Calculated properties

compound & space group & case & theory & remark & result & measured \\
\hline
HfRu2P2 & I4/mmm & - & DFT-PBEsol & - & lowest optical phonon at the zone centre (negative if imaginary) 80.02 cm⁻¹ & - \\
hexagonal ZnTe & P6$_4$22 & -3.6% biaxial strain parallel to (11-20), zero out-of-plane strain & hybrid DFT (HSE06) & - & mean distance to the nearest neighbour 2.625 Å; shortest distance from Te to its first shell of neighbours 2.621 Å; longest distance from Te to its first shell of neighbours 2.646 Å & - \\
Li2NiO3 & C2/m & at 300 K & r2SCAN+U & - & lattice thermal conductivity 12 W/(m K); isotopically pure lattice thermal conductivity 13 W/(m K); lattice thermal conductivity in 100 nm grains 9.1 W/(m K); lattice thermal diffusivity 3.4 mm²/s; isochoric heat capacity 3.70 MJ/(m³ K); heat capacity weighted anharmonic linewidth percent of frequency 2.0 & - \\
rhombohedral BaTa$_2$As$_2$O$_{11}$ & R-3m & - & MACE-MPA-0 (machine-learned potential) & - & elastic constant C44 37.69 GPa; Poisson's ratio (Hill average) 0.261; longitudinal speed of sound in a polycrystal 4.906 km/s; transverse speed of sound in a polycrystal 2.790 km/s; elastic Debye temperature 364.3 K & - \\
triclinic C$_{18}$H$_{32}$MnN$_2$O$_8$P$_2$ & P-1 & - & r2SCAN+rVV10 & - & field gradient Vzz (N) -8.04 ×10²¹ V/m²; field gradient's asymmetry (N) 0.27; quadrupole coupling size (N) 3.97 MHz; highest NQR line (N) 3.24 MHz; field gradient Vzz (Mn) 2.71 ×10²¹ V/m²; field gradient's asymmetry (Mn) 0.45 & - \\
cubic FeRh$_{12}$B$_6$ & Im-3 & - & DFT (r2SCAN) & - & net magnetic moment 0.40 μB per atom & - \\
orthorhombic Pd$_3$S & Cmcm & p-type conduction & r2SCAN + spin-orbit coupling & The undoped crystal's own electrons and holes change the coefficient by 10 μV/K or more up to 10²¹ per cm³ at 300 K, up to 10²¹ at 600 K and up to 10²¹ at 900 K, and the second set's often at heavier doping and lower temperature too. Those values, of which some even have their sign reversed, hang on the overlap, and on giving electrons and holes the same relaxation time. r2SCAN can close a real gap. HSE06 gives these bands no gap & highest power factor over relaxation time (300 K) 1.7 ×10¹⁰ W/(m K² s); highest power factor over relaxation time (600 K) 0.50 ×10¹⁰ W/(m K² s) & - \\
SrRu2Sn3 & Cmcm & - & DFT (r2SCAN) & - & unscreened plasma energy of free electrons 3.56 eV; least unscreened plasma energy over polarisations 3.18 eV; lowest plasmon 14.46 eV; plasmonic quality −ε1/ε2 at 633 nm 0.01; sunlight absorbed by an opaque piece 49 %; daylight through a 10 nm film 40 % & - \\
rhombohedral AgNbO$_3$ & R3c & - & r2SCAN+rVV10 & - & density 6.82 g/cm³; energy above competing phases -7 meV/atom; cohesive energy 5.82 eV/atom & AgNbO3 (phase not stated): density 6.8 g/cm³ (theoretical (X-ray) density) \\
tetragonal HfSnMoO6 (hafnium tin molybdenum oxide) & P4_2nm, #102 & - & DFT (r2SCAN) & - & density 7.47 g/cm³ & - \\
tetragonal BaLuTe$_2$ & P4/mmm & lattice fixed to that of BaLaTe$_2$ & hybrid DFT (HSE06) & - & density of states within about 0.2 eV of the Fermi level 0.580 states/eV per atom; mean Fermi velocity 5.705 10⁵ m/s & - \\
rhombohedral FeSO$_3$ & R-3 & - & r2SCAN+U & - & elastic constant (C15) 4.3 GPa & - \\